Simulation summary

P-6m2 WN(10-12) on Cmc21 SrBi2Ta2O9(100)
functional: r²SCAN+rVV10
remark: this method failed a lab check: work of separation
work per unit area to separate the interface into two free surfaces: 3.80 J m-2